[r2SCAN] Na2RuVO6 [P1, triclinic]: conventional cell volume (10 atoms) = 107.4 Å³, volume per atom = 10.74 Å³
[r²SCAN+rVV10] 2H-SiGe: conventional cell volume (4 atoms) = 84.58 Å³, volume per atom = 21.14 Å³
[MS1] PdSn4 [Ccce, orthorhombic]: conventional cell volume (20 atoms) = 473.1 Å³
[PBEsol] Rh2CoNiTi2Al2 [Cmmm]: conventional cell volume (16 atoms) = 209.6 Å³
[MACE-MPA-0 (machine-learned potential)] MgZnO2 [P3m1, trigonal]: conventional cell volume (12 atoms) = 119.0 Å³
[SCAN+rVV10] InLaAg2 [Fm-3m, cubic]: conventional cell volume = 364.7 Å³, number of formula units Z = 4, volume per atom = 22.80 Å³
[r²SCAN+U] Na2NiF5 [C2/c, monoclinic]: conventional cell volume = 401.9 Å³, number of atoms in the cell = 32, volume per atom = 12.56 Å³
[HSE06] Sr2(O2)F2 [C2/m]: conventional cell volume (Z = 2) = 187.2 Å³, volume per atom = 15.60 Å³
[HSE06] HfZrIr2Co2Pb2 [P-4m2, tetragonal] (remark: doubtful: it relaxed to a cell whose proportions differ from the given one's by over 8%): conventional cell volume = 137.8 Å³, number of formula units Z = 1
[SevenNet-l3i5 (machine-learned potential)] K4PbP2 [R-3m, rhombohedral]: conventional cell volume (hexagonal axes, Z = 3) = 829.6 Å³, volume per atom = 39.51 Å³
[PBEsol] InSc4N5 [I4/m, tetragonal]: conventional cell volume = 228.6 Å³, number of atoms in the cell = 20
[MACE-MPA-0 (machine-learned potential)] MgZnSiS4 [Imma, orthorhombic]: conventional cell volume = 531.8 Å³, number of formula units Z = 4, volume per atom = 18.99 Å³
[r2SCAN] PbRhTeO6 [P-31c, trigonal]: conventional cell volume (18 atoms) = 254.0 Å³
[PBEsol] YB6 [Pm-3m]: conventional cell volume = 67.69 Å³, number of atoms in the cell = 7
[r²SCAN+rVV10] Cu3MoCl9 [Cc, monoclinic]: conventional cell volume (Z = 4) = 1294 Å³
[r2SCAN] TaMnPt6 [P4/mmm]: conventional cell volume (8 atoms) = 122.7 Å³